Calculated properties

| Compound | Symmetry | Case | expt. | Theory | Remark | Result |
|---|---|---|---|---|---|---|
| SrCu2O2 | I41/amd | - | - | r2SCAN | - | mean electron effective mass 0.90 electron masses |
| LiPa3S8 | Amm2 | - | - | r2SCAN+rVV10 | - | lowest optical vibration at Γ 21 cm⁻¹; highest vibration at Γ, with the longitudinal shift 440 cm⁻¹ |
| Ba₂Th₃Pd₅P₅ (barium thorium palladium phosphide) | P3m1, #156 | - | - | r2SCAN | - | net magnetic moment 0.0 μB per atom |
| KI₃Cl₂ | Cmcm, #63 | - | - | r2SCAN+rVV10 | - | density 3.54 g/cm³; cohesive energy 2.16 eV/atom |
| Ag2HfMoF12 | Cmmm | +2% uniaxial strain along [010] | - | rev-vdW-DF2 | - | lattice constant a 7.248 Å; lattice constant b 7.416 Å; lattice constant c 9.488 Å; density 4.676 g/cm³; mean distance to the nearest neighbour 1.971 Å; shortest distance from Ag to its first shell of neighbours 2.252 Å |
| marcasite-type OsP₂ | - | - | - | PBEsol | - | lowest optical phonon at the zone centre (negative if imaginary) 155.5 cm⁻¹; mean lattice thermal conductivity at 300 K 43.99 W/(m K); mean lattice thermal conductivity at 300 K with a single isotope of each element 44.95 W/(m K) |
| Ta₂O₃ (tantalum oxide) | R3̄, #148 | - | - | r2SCAN | - | centre of the filled O p states -6.88 eV |
| YBi₂Te (yttrium bismuth telluride) | P4/nmm, #129 | - | - | r2SCAN+rVV10 | - | volume 31 Å³ per atom |
| LiC (lithium carbide) | Immm, #71 | (010)-oriented surface, 12.1 Å film | - | PBEsol+D3 | doubtful: it includes the strain energy of another functional's geometry | surface energy 1.2 J/m² |
| WOSBr6 | C2 | - | - | the Bethe-Salpeter equation (on r2SCAN's bands) | - | binding energy of the lowest singlet exciton by the Bethe-Salpeter equation 0.314 eV; height of the first bright exciton above the lowest singlet 0.000 meV; total oscillator strength of the first bright exciton 0.19 per nm³; best-polarised oscillator strength of the first bright exciton 0.6 per nm³; height of the lowest singlet exciton above the lowest triplet 146.5 meV |
| ThOs₃Si₂ (thorium osmium silicide) | P6/mmm, #191 | - | - | r2SCAN | - | net magnetic moment 0.0 μB per atom |
| LaB₄ (lanthanum boride) | P4/mbm, #127 | - | density 5.44 g/cm³ (UB4 type, X-ray density) | r2SCAN | - | density 5.39 g/cm³; energy above competing phases -28 meV/atom; cohesive energy 6.36 eV/atom; states at Fermi level 0.11 per eV per atom |